Simulation summary

orthorhombic Ti5Ga2As2 (No. 64) was studied in DFT-r2SCAN, where its energy above the hull (EAH) equals 8 meV atom⁻¹, its cohesive energy Ec equals 4.67 eV per atom, its electronic DOS g(EF) equals 0.61 per eV per atom, its γ_band equals 12.87 mJ/(mol K²) and its density equals 5.96 g/cc. orthorhombic LaGaSb2 (No. 20) was studied in r²SCAN+rVV10, where its energy above the hull (EAH) equals 35 meV atom⁻¹, its cohesive energy Ec equals 4.04 eV per atom, its electronic DOS g(EF) equals 0.22 per eV per atom, its γ_band equals 2.12 mJ/(mol K²), its density equals 6.82 g/cc and its heat of formation with spin-orbit effects included equals -0.831 eV per atom. Within DFT-r2SCAN, Sc3CuSe (Cmcm) is found to have an energy above the hull (EAH) of 87 meV atom⁻¹, a cohesive energy Ec of 4.47 eV per atom, an electronic DOS g(EF) of 0.57 per eV per atom, a γ_band of 6.75 mJ/(mol K²) and a density of 4.42 g/cc. Within DFT-r2SCAN, cubic Co3SiH (No. 221) is found to have an energy above the hull (EAH) of 77 meV atom⁻¹, a cohesive energy Ec of 4.35 eV per atom, an electronic DOS g(EF) of 0.29 per eV per atom, a γ_band of 3.45 mJ/(mol K²) and a density of 7.98 g/cc. tetragonal Pd9Zn2Bi (No. 123) was studied in DFT-r2SCAN, where its energy above the hull (EAH) equals 44 meV atom⁻¹, its cohesive energy Ec equals 3.80 eV per atom, its electronic DOS g(EF) equals 0.80 per eV per atom, its γ_band equals 22.6 mJ/(mol K²), its density equals 11.63 g/cc and its heat of formation with spin-orbit effects included equals -0.273 eV per atom. Within DFT-r2SCAN, monoclinic Li4ZnF7 (No. 8) is found to have an energy above the hull (EAH) of 77 meV atom⁻¹, a cohesive energy Ec of 3.85 eV per atom, an electronic DOS g(EF) of 0.22 per eV per atom, a γ_band of 6.1 mJ/(mol K²) and a density of 3.15 g/cc. Within DFT-r2SCAN, monoclinic Ni7Ga3 (No. 12) is found to have an energy above the hull (EAH) of 12 meV atom⁻¹, a cohesive energy Ec of 4.41 eV per atom, an electronic DOS g(EF) of 0.49 per eV per atom, a γ_band of 11.6 mJ/(mol K²) and a density of 9.16 g/cc. monoclinic MnIrGe2 (No. 4) was studied in DFT-r2SCAN, where its energy above the hull (EAH) equals 172 meV atom⁻¹, its cohesive energy Ec equals 4.67 eV per atom, its electronic DOS g(EF) equals 0.43 per eV per atom, its γ_band equals 4.04 mJ/(mol K²), its density equals 11.16 g/cc and its heat of formation with spin-orbit effects included equals -0.131 eV per atom.